Simulation summary

CaLa2RhO6 (space group R-3, No. 148) was studied in MACE-MPA-0 (machine-learned potential), where its softest optical mode frequency at q = 0 (negative if unstable) equals 87.24 cm-1.
Within r2SCAN+U, ZnCoP2O7 (space group P2_1/c, No. 14) is found to have a shear modulus of 55.5 GPa, an E of 146 GPa, a Poisson's ratio (μ) of 0.31, a volumetric mass density of 4.09 g/cc, a bulk modulus under hydrostatic loading of 128 GPa and an elastic anisotropy (universal index) of 0.41.
Within r2SCAN+rVV10, K3NaU2S6 (space group C2/m) is found to have a plasma frequency of 0.35 eV, a Fermi-surface rms average of vF of 1.09 ×10⁵ m/s, a ρλ of 451 ×10⁻¹⁶ Ω m², a lowest plasma frequency ωp of 0.07 eV, a maximum plasma energy ħω_p of 0.46 eV and a ρλ product along the best axis of 270 ×10⁻¹⁶ Ω m².
Within vdW-DF3-opt2, Hf2RhNiCu2Al2 (space group P-4m2, No. 115) is found to have an electronic density of states near the Fermi level (within about 0.4 eV) of 0.520 states/eV per atom.
Within r2SCAN, ZnIn2GeN4 (space group I-42m, No. 121) is found to have a formation energy of -0.17 eV/atom.
ordered Si0.5Ge0.5O2 (space group I-4, No. 82) was studied in mBJ, where its median energy of optical transitions equals 15.70 eV.
Within r2SCAN, HoOs2Si2 (space group I4/mmm, No. 139) is found to have a L* value of 67, a CIELAB red-green coordinate a* of 2, a color parameter b* of 1 and a C*ab of 2.
CaLa3Au4 (space group I4/mmm) was studied in r2SCAN, where its bare intraband plasma frequency ħω_p equals 4.43 eV, its minimum unscreened plasma energy over polarizations equals 4.32 eV, its lowest bulk plasmon energy equals 11.67 eV, its LSPR quality factor −ε′/ε″ (λ = 633 nm) equals 0.56, its solar-weighted absorptance of an optically thick sample equals 37 % and its visible light transmittance of a 10 nm film equals 43 %.